Calculated properties

Heusler HfCu2Al in Fm-3m, Zn substituting for Cu, 1 in 16 by HSE06 hybrid DFT -> density of states within about 0.4 eV of the Fermi level 0.267 states/eV per atom
a-Si<sub>0.53</sub>Mg<sub>0.31</sub>Sr<sub>0.16</sub>O<sub>x</sub> by r2SCAN+rVV10 (remark: a learned potential made the glass) -> density 3.025 g/cm³, Young's modulus 78.089 GPa, mean coordination of the cations 4.714, mean bond length 1.981 Å, formation energy -3.063 eV/atom
Ba<sub>2</sub>AgAu<sub>3</sub>As<sub>4</sub> in P-4m2 by r2SCAN meta-GGA -> plasma frequency 3.73 eV, rms Fermi velocity 5.39 ×10⁵ m/s, resistivity times mean free path 20.9 ×10⁻¹⁶ Ω m², lowest plasma frequency 2.04 eV, highest plasma frequency 4.34 eV, resistivity times mean free path along best axis 15.9 ×10⁻¹⁶ Ω m²
LiZr<sub>3</sub> in I4/mmm, Hf on the Li site (Hf<sub>Li</sub>), 1 in 8 by DFT (PBEsol) -> density of states within about 0.4 eV of the Fermi level 1.046 states/eV per atom